Simulation summary

PbAuF5 [C2/c] by r2SCAN+rVV10 → intralayer electron effective mass 1.6 m0, density of states effective mass for electrons 2.1 m0, 300 K effective density of conduction-band states N_C 7.5e+19 cm⁻³, CB1–CB2 separation 0.43 eV, hole eff. mass 2.3 m0, in-plane hole effective mass 2.1 m0
C26H22Ag2F14O4S2 [P-1] by r2SCAN+rVV10 → intralayer electron effective mass 7.2 m0, density of states effective mass for electrons 8.3 m0, 300 K effective density of conduction-band states N_C 6e+20 cm⁻³, CB1–CB2 separation 0.00 eV, hole eff. mass 2.3 m0, in-plane hole effective mass 1.6 m0